Calculated properties

1. YNiSb in F-43m, +3% uniaxial strain along [001]: r2SCAN calculated electronic band gap 0.33 eV